Calculated properties

AgCu2Cl4 (P-42m, no. 111), under 1 GPa by PBEsol+DMFT -> electronic specific heat coefficient Cel/T 31.710 mJ/(mol K²)
NaFeP (P4/nmm, no. 129), under 1.5 GPa by PBEsol+DMFT -> electronic specific heat coefficient Cel/T 3.723 mJ/(mol K²)
MnCo2Al2Ga2 (P-4m2, no. 115) by PBEsol+DMFT -> electronic specific heat coefficient Cel/T 38.885 mJ/(mol K²)
AuCoS2 (R-3m), (10-10) surface, 5.7 Å film by PBEsol+DMFT -> electronic specific heat coefficient Cel/T 3.784 mJ/(mol K²)
TiPS (P4/nmm), on the lattice of ZrPS by PBEsol+DMFT -> electronic specific heat coefficient Cel/T 4.356 mJ/(mol K²)
Sc3Rh2Ag (P4/mmm, no. 123) by PBEsol+DMFT -> electronic specific heat coefficient Cel/T 7.794 mJ/(mol K²)
BaFePtP2 (F222, no. 22) by PBEsol+DMFT -> electronic specific heat coefficient Cel/T 28.020 mJ/(mol K²)
Pt2Pd2Ni5 (C2/m, no. 12), (001) slab, 11.0 Å thick film by PBEsol+DMFT -> electronic specific heat coefficient Cel/T 126.99 mJ/(mol K²)